Simulation summary

Compound, Symmetry, Functional, Remark, Result
CuP3Si2, Imm2, HSE, -, magnetic moment 0.00 μB per formula unit
KTe3UZn, P21/m, r2SCAN+rVV10, -, total magnetic moment per formula unit 3.0 μB
LiO6RhSr3, R-3c, r²SCAN, -, total spin moment 2.00 μB per formula unit
O2PtRb2, Immm, r²SCAN, -, magnetic moment 0.00 μB/formula unit
Ca2GaPt3, R-3m, r²SCAN, -, magnetic moment 0.00 μB/formula unit
CoNiSi2Zr, I-4m2, LDA, -, magnetic moment per formula unit 0.00 μB
In2TeS2, I41md, r2SCAN+rVV10, -, total spin moment per formula unit 0.00 μB
CdS4Yb2, Fd-3m, revTPSS, -, total magnetic moment per formula unit 1.64 μB
vacancy-ordered double perovskite potassium hexachlorotitanate, -, r2SCAN+rVV10, -, net moment per formula unit 0.00 μB
LiAgO, I4/mmm, GGA-PBE, -, net magnetic moment per formula unit 0.00 μB
BeBON, R3m, GGA-PBE, -, total spin moment 0.00 μB/formula unit
CCrHf, P3m1, r²SCAN, another spin order may be lower, magnetic moment per formula unit 1.58 μB